{"compound": "Tm (10-10) grown on CaMoO4 (001)", "method": "r²SCAN+rVV10", "shortest distance across [Å]": 2.12, "interface dipole [eV]": -0.43}
{"compound": "P63/mmc C(0001) on R-3 CrCl3(0001)", "method": "r²SCAN+rVV10", "shortest distance across [Å]": 3.27, "interface dipole [eV]": -1.02}
{"compound": "trigonal SiO2 (10-10) grown on HfSe3 (001)", "method": "r²SCAN+rVV10", "shortest distance across [Å]": 1.95}
{"compound": "P63/mmc Co(0001) on F-43m AlSb(110)", "method": "r²SCAN+rVV10", "shortest distance across [Å]": 2.41, "interface dipole [eV]": 0.586}